Computed values

crystal & space group & system & functional & result \\
\hline
lanthanum zirconium antimonide La$_3$ZrSb$_5$ & P6$_3$/mcm & (11$\bar{2}$0) surface, Sb termination above 2 La & r²SCAN+rVV10 & Δz of surface Sb (positive away from the slab center) -0.08 angstrom \\
LaAsS$_3$(010) surface & Pna2$_1$ & S termination above 2 S & r2SCAN & Δz of surface S (positive away from the slab center) -0.14 angstrom \\
intermetallic TbNiGa(101) surface & Pnma & Tb termination above TbNi & r2SCAN & Δz of surface Tb (positive away from the slab center) -0.16 angstrom \\
Ag$_2$HgGeTe$_3$S(010) surface & Cm & Te termination above Ag & r²SCAN+rVV10 & Δz of surface Te (positive away from the slab center) 0.14 angstrom \\
β′-AgZn & Pm-3m & (111) surface, ending in half a plane of Ag over Zn & r2SCAN & Δz of surface Ag (positive away from the slab center) -0.29 angstrom \\
intermetallic CaPtSn(100) surface & Pnma & Ca termination above Sn & r2SCAN & Δz of surface Ca (positive away from the slab center) -0.27 angstrom \\
hafnium zirconium copper silicide HfZrCuSi$_4$ & Cmcm & (010) surface, Si termination above Hf & r2SCAN & Δz of surface Si (positive away from the slab center) -0.25 angstrom \\
theta-tantalum nitride(0001) surface & P$\bar{6}$m2 & a half layer of N termination above Ta & r2SCAN & Δz of surface N (positive away from the slab center) -0.31 angstrom \\
rhombohedral chromium(III) sulfide(11$\bar{2}$6) surface & - & 3 S termination above Cr & r2SCAN & Δz of surface S (positive away from the slab center) 0.01 angstrom \\
AgAlGe$_2$O$_6$(110) surface & C2/c & O termination above Ag & r2SCAN & Δz of surface O (positive away from the slab center) -0.25 angstrom \\
Na$_2$CaP$_2$O$_7$ (sodium calcium pyrophosphate) & P$\bar{1}$ & (001) surface, NaO termination above O & r2SCAN & Δz of surface Na (positive away from the slab center) -0.24 angstrom; Δz of surface O (positive away from the slab center) 0.04 angstrom \\
rock salt cerium nitride(110) surface & - & CeN termination above CeN & r2SCAN & Δz of surface Ce (positive away from the slab center) -0.01 angstrom; Δz of surface N (positive away from the slab center) -0.41 angstrom \\
rutile tin dioxide(110) surface & P4$_2$/mnm & O termination above Sn$_2$O$_2$ & r2SCAN & Δz of surface O (positive away from the slab center) 0.06 angstrom \\
Sc$_6$CP$_2$Se$_3$(11$\bar{2}$) surface & C2/m & Sc termination above Sc$_4$CP$_2$Se$_3$ & r2SCAN & Δz of surface Sc (positive away from the slab center) -0.36 angstrom \\
ScPd2Zn2 & C2/m & (001) surface, ending in Zn over Pd & r2SCAN & Δz of surface Zn (positive away from the slab center) -0.02 angstrom \\
Mg$_6$Ge$_2$Si(110) surface & Immm & 3 Mg termination above Ge$_2$Si & r2SCAN & Δz of surface Mg (positive away from the slab center) -0.18 angstrom \\
bismuth iron iridium oxide BiFeIrO$_6$ & P$\bar{3}$1c & (10$\bar{1}$2) surface, O termination above O, O and O & r2SCAN & Δz of surface O (positive away from the slab center) -0.09 angstrom \\
CaMnSi2O6 & C2/c & (110) surface, ending in O over Mn & r²SCAN+U & Δz of surface O (positive away from the slab center) -0.02 angstrom \\
NH$_4$In(HPO$_3$)$_2$(10$\bar{1}$0) surface & P6$_3$mc & O termination above HP (out of NH$_2$InP), 2 O, 2 H, NHIn (out of NH$_2$InP), O, 2 O, H and H$_2$P$_2$ & r²SCAN+rVV10 & Δz of surface O (positive away from the slab center) -1.13 angstrom \\
scandium iridium boride ScIr$_3$B$_2$ & P6/mmm & (0001) surface, a half layer of ScB$_2$ termination above 3 Ir & r2SCAN & Δz of surface Sc (positive away from the slab center) -0.07 angstrom; Δz of surface B (positive away from the slab center) -0.08 angstrom \\
intermetallic YZnSn(0001) surface & P6$_3$/mmc & a half layer of Y termination above Sn & r2SCAN & Δz of surface Y (positive away from the slab center) -0.49 angstrom \\
intermetallic NdIrIn$_2$(001) surface & Cmcm & In termination above NdIr & r2SCAN & Δz of surface In (positive away from the slab center) -0.09 angstrom \\
barium titanium sulfide Ba$_2$TiS$_4$ & Pnma & (100) surface, S (out of BaS) termination above Ba (out of BaS), Ba, 2 S, S, Ti, Ti, S, 2 S, Ba, BaS, BaS and Ba & r²SCAN+rVV10 & Δz of surface S (positive away from the slab center) -0.26 angstrom \\
post-perovskite MgGeO3 & Cmcm & (011) surface, ending in O over O and O & r2SCAN & Δz of surface O (positive away from the slab center) -0.06 angstrom \\